Q: What does PBEsol give for orthorhombic C1 N2 Nb2 Ta1 [Immm]?
A: The unit cell volume is 128.2 Å³ and the number of formula units Z is 2.

Task: estimate the r2SCAN result for orthorhombic Ag5 Al5 Ba1 La1 [Pmmm].
Answer: unit cell volume 249.6 Å³ and number of atoms in the cell 12

Q: What does r2SCAN give for ScHf5N5 [C2/m]?
A: The unit cell volume (Z = 2) is 276.1 Å³.

Task: estimate the r²SCAN+rVV10 result for tetragonal Ga1 In1 O6 Te1 [P42nm].
Answer: unit cell volume 202.5 Å³ and number of formula units Z 2

Q: What does PBE give for BaCaTi2O6 [Pmm2]?
A: The unit cell volume is 129.7 Å³ and the number of formula units Z is 1.

Task: estimate the HSEsol result for AgBiSn2Se4 [C2/m].
Answer: unit cell volume 403.0 Å³ and number of formula units Z 2

Q: What does PET-MAD-S 1.6 (machine-learned potential) give for Ca4ZnCd3Si4 [Imm2]?
A: The unit cell volume is 553.7 Å³ and the number of formula units Z is 2.

Task: estimate the r2SCAN result for MnRh4Sn6 [I-42m].
Answer: unit cell volume 453.9 Å³ and number of atoms in the cell 22